First-principles data

HSE06 hybrid DFT predicts that BaNi4O8 (space group R-3m, no. 166) (remark: other calculations of this phase find no net moment) has a magnetic moment of 2.00 μB per formula unit.

r2SCAN+rVV10 predicts that Cs2Co2PdSe4 (space group Fmmm, no. 69) has a total magnetization of 0.00 μB per formula unit.

optB88-vdW predicts that TiMo2Co (space group Imm2, no. 44) (remark: another spin order may be lower) has a total magnetic moment of 1.22 μB per formula unit.

optB86b-vdW predicts that tetragonal CsReO4 (space group I4_1/amd, no. 141) has a total spin moment of 0.00 μB per formula unit.

r2SCAN meta-GGA predicts that Sc3SnSb2 (space group Cmcm) has a total spin moment of 0.00 μB per formula unit.

r2SCAN meta-GGA gives NaRh2Sb2 (space group I4/mmm, no. 139) a magnetic moment of 0.00 μB/formula unit.

DFT (PBEsol) predicts that B33 ZrNi (space group Cmcm, no. 63) has a total spin moment of 0.00 μB per formula unit.

r2SCAN meta-GGA gives In4C (space group P-3, no. 147) a net moment per formula unit of 0.00 μB.

r2SCAN meta-GGA gives Ca5Pd9Tl2B2 (space group P-6m2, no. 187) a magnetic moment of 0.00 μB per formula unit.

AM05 predicts that Co2Pt7 (space group P-31m, no. 162) has a total spin moment of 6.08 μB/formula unit.

r2SCAN meta-GGA predicts that LiCuIn2Se4 (space group I-4) has a magnetic moment of 0.00 μB/formula unit.

DFT (PBEsol) predicts that ErAlP2O8 (space group I-4m2) (remark: another spin order may be lower) has a total magnetization of 3.0 μB per formula unit.

PBE+D3 predicts that Eu3S4 (space group I-43d, no. 220) has a total spin moment of 19.00 μB per formula unit.

r2SCAN meta-GGA predicts that Mg15PtHf8O32 (space group P1, no. 1) has a net magnetic moment of 0.00 μB per formula unit.

r2SCAN meta-GGA predicts that NbRh (space group Pmma) has a magnetic moment of 0.00 μB per formula unit.

r2SCAN+rVV10 gives CuCo7 (space group P-6m2, no. 187) (remark: another spin order may be lower) a magnetic moment per formula unit of 12.52 μB.